Ru3RhCo3 (R3m) by r2SCAN (remark: doubtful) -> cell volume (hexagonal axes) 266.8 Å³, number of atoms in the cell 21
TaCu2Ga (Fm-3m, cubic) by PET-OMAD-S (machine-learned potential) -> cell volume (16 atoms) 218.1 Å³
AlGa2Ge (P4/mmm) by r2SCAN -> cell volume 70.48 Å³, number of formula units Z 1
AlB7N6P2 (Pm, monoclinic) by GFN1-xTB (tight binding) -> cell volume 191.4 Å³, number of formula units Z 1
BaHgO3 (Pm-3m, cubic) by r2SCAN -> cell volume (5 atoms) 75.65 Å³
SrBeGe (P-6m2, hexagonal) by r2SCAN -> cell volume 66.06 Å³, number of formula units Z 1, volume per atom 22.02 Å³
Li2Cd2PSb (R3m) by LDA -> cell volume (hexagonal axes) 370.1 Å³, number of formula units Z 3
CoNiGa2 (P4/mmm) by r2SCAN -> cell volume (4 atoms) 47.32 Å³